DFT results

We ran r²SCAN on C40 WAl2 and found that its free-carrier plasma energy without interband screening is 2.75 eV, its minimum Drude plasma frequency over polarization directions is 2.70 eV, its lowest volume plasmon energy Ep is 19.99 eV, its Q_LSP (−ε′/ε″) at 633 nm is 0.02, its solar absorptance of an opaque sample is 49 % and its luminous transmittance T_lum for a 10 nm thin film is 39 %.
When a neutral native antimony interstitial in LaPtSbO6 [P312, trigonal] (supercell of 54 atoms) is calculated with HSE, the calculated widest band gap in the vicinity of the Fermi level is 1.772 eV, the calculated energy gap between occupied and unoccupied states is 1.345 eV, the total spin magnetic moment of the cell is 1 μ_B and the maximum local spin moment is 0.248 μ_B.
We ran vdW-DF3-opt2 on ScTiAu4Al2 [P4/mmm, tetragonal] and found that its electronic density of states near the Fermi level (within about 0.2 eV) is 0.348 states/eV per atom.
When hole-type charge carriers in YAl3O6 [C2/c, monoclinic] is calculated with HSE06+SOC, the S (900 K, doping 1e+18 cm⁻³) is 775 uV/K, the S (900 K, doping 1e+19 cm⁻³) is 577 uV/K, the S (900 K, doping 1e+20 cm⁻³) is 379 uV/K and the S (900 K, doping 1e+21 cm⁻³) is 184 uV/K.
We ran HSE06+SOC on hole-type charge carriers in SrCuScSe2S [Cmcm, orthorhombic] and found that its max. power factor/τ (T = 300 K) is 5.0 ×10¹⁰ W/(m K² s), its max. power factor/τ (T = 600 K) is 18 ×10¹⁰ W/(m K² s) and its max. power factor/τ (T = 900 K) is 34 ×10¹⁰ W/(m K² s).
We ran r²SCAN on Pt5Au [P4/mmm, tetragonal] and found that its lowest optical-branch frequency at the BZ center (negative for an imaginary mode) is 41.45 cm^-1.
We ran HSE on NaH4AsO5 [P21/m, monoclinic] and found that its lattice parameter a is 5.620 angstrom, its b lattice parameter is 7.119 angstrom and its lattice parameter c is 5.869 angstrom.
We ran TASK on cubic perovskite SrNbO3 and found that its electronic density of states near the Fermi level (within about 0.4 eV) is 0.237 states/eV per atom.